Simulation summary

When the Sc-Co-Ru-In compound Sc₄CoRu₂In in R3̄m is calculated with r²SCAN, the plasma frequency is 2.25 eV, the rms Fermi velocity is 2.61 ×10⁵ m/s, the resistivity times mean free path is 27.8 ×10⁻¹⁶ Ω m², the lowest plasma frequency is 1.97 eV, the highest plasma frequency is 2.37 eV and the resistivity times mean free path along best axis is 25.2 ×10⁻¹⁶ Ω m².

We ran r²SCAN on the magnesium iridium gallium silicide Mg₄Ir₂GaSi in P6̄m2 and found that its plasma frequency is 5.23 eV, its rms Fermi velocity is 5.83 ×10⁵ m/s, its resistivity times mean free path is 12.7 ×10⁻¹⁶ Ω m², its lowest plasma frequency is 2.35 eV, its highest plasma frequency is 6.19 eV and its resistivity times mean free path along best axis is 9.95 ×10⁻¹⁶ Ω m².

We ran r²SCAN on the Sc-Pd-Al compound Sc₃Pd₃Al₂ in P6₃/mcm and found that its plasma frequency is 3.54 eV, its rms Fermi velocity is 3.67 ×10⁵ m/s, its resistivity times mean free path is 16.0 ×10⁻¹⁶ Ω m², its lowest plasma frequency is 3.00 eV, its highest plasma frequency is 4.42 eV and its resistivity times mean free path along best axis is 10.4 ×10⁻¹⁶ Ω m².

We ran r²SCAN on the Sr-Ca compound Sr₅Ca₄ in I4/mmm and found that its plasma frequency is 2.94 eV, its rms Fermi velocity is 3.53 ×10⁵ m/s, its resistivity times mean free path is 22.6 ×10⁻¹⁶ Ω m², its lowest plasma frequency is 2.80 eV, its highest plasma frequency is 3.19 eV and its resistivity times mean free path along best axis is 20.3 ×10⁻¹⁶ Ω m².

When the ytterbium copper germanide Yb₂CuGe₆ in Amm2 is calculated with r²SCAN, the plasma frequency is 3.87 eV, the rms Fermi velocity is 4.49 ×10⁵ m/s, the resistivity times mean free path is 16.0 ×10⁻¹⁶ Ω m², the lowest plasma frequency is 2.07 eV, the highest plasma frequency is 4.55 eV and the resistivity times mean free path along best axis is 11.9 ×10⁻¹⁶ Ω m².

When the La-Au-Zn compound La₃Au₂Zn₃ in Cmcm is calculated with r²SCAN, the plasma frequency is 2.77 eV, the rms Fermi velocity is 3.01 ×10⁵ m/s, the resistivity times mean free path is 21.4 ×10⁻¹⁶ Ω m², the lowest plasma frequency is 2.45 eV, the highest plasma frequency is 3.28 eV and the resistivity times mean free path along best axis is 16.2 ×10⁻¹⁶ Ω m².

We ran r²SCAN on AsCMn₃ in Cmcm and found that its plasma frequency is 2.48 eV, its rms Fermi velocity is 2.85 ×10⁵ m/s, its resistivity times mean free path is 24.3 ×10⁻¹⁶ Ω m², its lowest plasma frequency is 1.88 eV, its highest plasma frequency is 2.96 eV and its resistivity times mean free path along best axis is 18.1 ×10⁻¹⁶ Ω m².

When the Y-Ag-Al compound Y₆Ag₂Al in Immm is calculated with r²SCAN, the plasma frequency is 1.63 eV, the rms Fermi velocity is 1.83 ×10⁵ m/s, the resistivity times mean free path is 37.2 ×10⁻¹⁶ Ω m², the lowest plasma frequency is 1.52 eV, the highest plasma frequency is 1.80 eV and the resistivity times mean free path along best axis is 32.2 ×10⁻¹⁶ Ω m².

When the Sr-Pd-Zn compound SrPdZn in P6₃/mmc is calculated with r²SCAN, the plasma frequency is 5.22 eV, the rms Fermi velocity is 8.14 ×10⁵ m/s, the resistivity times mean free path is 15.2 ×10⁻¹⁶ Ω m², the lowest plasma frequency is 3.94 eV, the highest plasma frequency is 5.76 eV and the resistivity times mean free path along best axis is 12.8 ×10⁻¹⁶ Ω m².

We ran r²SCAN on NiRh3In4 in I4/mmm and found that its plasma frequency is 4.98 eV, its rms Fermi velocity is 5.40 ×10⁵ m/s, its resistivity times mean free path is 12.2 ×10⁻¹⁶ Ω m², its lowest plasma frequency is 4.10 eV, its highest plasma frequency is 5.36 eV and its resistivity times mean free path along best axis is 10.0 ×10⁻¹⁶ Ω m².

We ran r2SCAN+rVV10 on NbS₄Se₂V₂ in P3m1 and found that its plasma frequency is 0.93 eV, its rms Fermi velocity is 1.93 ×10⁵ m/s, its resistivity times mean free path is 115 ×10⁻¹⁶ Ω m², its lowest plasma frequency is 0.17 eV, its highest plasma frequency is 1.14 eV and its resistivity times mean free path along best axis is 77.2 ×10⁻¹⁶ Ω m².

When the La-Mg-Co-Ga compound LaMgCoGa₂ in P4/mmm is calculated with r²SCAN, the plasma frequency is 1.66 eV, the rms Fermi velocity is 3.56 ×10⁵ m/s, the resistivity times mean free path is 70.5 ×10⁻¹⁶ Ω m², the lowest plasma frequency is 1.50 eV, the highest plasma frequency is 1.74 eV and the resistivity times mean free path along best axis is 59.2 ×10⁻¹⁶ Ω m².